First-principles data

compound  space group  theory  result
Co5Al6  Immm  BEEF-vdW  volume of the conventional unit cell (22 atoms) 275.5 Å³; volume per atom 12.52 Å³
Ag5NpBr12  P-1  r2SCAN+rVV10  unit cell volume (18 atoms) 511.9 Å³
CsAuCmTe3  Cmcm  r2SCAN+rVV10  cell volume (24 atoms) 847.2 Å³; volume per atom 35.30 Å³
C6H17BiN2O5  P-1  r2SCAN+D3(BJ)  unit-cell volume 536.4 Å³; number of atoms in the cell 62; volume per atom 8.651 Å³
HAlTeO5  C2/c  DFT (r2SCAN)  unit cell volume (32 atoms) 368.3 Å³
KBaPtBi  Ama2  HSEsol  volume of the conventional unit cell (16 atoms) 532.6 Å³
Nb4Ta2C3  C2/m  DFT (PBE)  volume of the unit cell 253.9 Å³; number of formula units Z 2; volume per atom 14.11 Å³
HfOS  P213  DFT (r2SCAN)  unit cell volume (12 atoms) 183.4 Å³
Ba3SeTe2  P-6m2  DFT (PBE)  volume of the conventional unit cell 251.6 Å³; number of formula units Z 1; volume per atom 41.93 Å³
Ca4Mn3Zn  Pmm2  DFT (r2SCAN)  cell volume V (Z = 1) 221.6 Å³; volume per atom 27.70 Å³
γ-Ca2SiO4  Pnma  DFT (PBEsol)  unit-cell volume 380.1 Å³; number of formula units Z 4
ScTiAuGa  P4mm  DFT (LDA)  conventional cell volume 65.96 Å³; number of formula units Z 1
MgGa2GeN4  I-42m  PET-OMAD-S (machine-learned potential)  unit cell volume (16 atoms) 185.0 Å³
WO3  Cmcm  DFT (LDA)  unit-cell volume (Z = 4) 215.8 Å³
Al2CO  P-6m2  SevenNet-l3i5 (machine-learned potential)  unit cell volume 42.73 Å³; number of formula units Z 1
Li2AgSn  F-43m  optB88-vdW  cell volume V (16 atoms) 289.5 Å³